Calculated properties

Formula	Symmetry	System	Method	Cubic forces at classical thermal displacements percent of harmonic	Four phonon percent of heat carrying phonons scattering	Tunnelling percent of conductivity
MgZnPdO4	Imma	at 300 K	r2SCAN meta-GGA	15	6	1